First-principles data

Crystal; Symmetry; Method; Centre of the filled Cu d states [eV]
PbCuRh2; Fm-3m; r²SCAN; -2.30